Computed values

Within HSE06 + spin-orbit coupling, ZnCu2GeTe4 [I-4] is found to have a maximum hole effective mass over all directions of 0.38 mₑ, a density-of-states mass md* for holes of 0.48 mₑ and a VB effective density of states at 300 K of 8.2e+18 per cm³.
SnTiS4 [C2/m] was studied in HSE06 + spin-orbit coupling, where its maximum hole effective mass over all directions equals 3.3 mₑ, its density-of-states mass md* for holes equals 1.6 mₑ and its VB effective density of states at 300 K equals 5.3e+19 per cm³.